Computed values

We ran DFT (PBEsol) on Tm2NiPd3Pb2 intermetallic [#224] (remark: 4f moments left out) and found that its magnetization M is 0.00 μ_B/atom.

When CsLa(SO4)2 (caesium lanthanum sulfate) [#14] is calculated with r2SCAN meta-GGA, the magnetization M is 0.00 μ_B/atom.

We ran r2SCAN+U on La2NiPtO6 [P21/c] and found that its magnetization M is 0.00 μ_B/atom.

We ran r2SCAN+rVV10 on mercury aluminum sulfide (HgAlS2) [#55] and found that its magnetization M is 0.00 μ_B/atom.

We ran revPBE on lanthanum iron selenide (LaFeSe3) [#221] and found that its magnetization M is 0.58 μ_B/atom.

When Pb2BrCl3 [#26] is calculated with r2SCAN+rVV10, the magnetization M is 0.00 μ_B/atom.

When α-dibismuth tritelluride is calculated with r2SCAN+D3, the magnetization M is 0.00 μ_B/atom.

We ran r2SCAN meta-GGA on LaPO4 [I-42m] and found that its magnetization M is 0.00 μ_B/atom.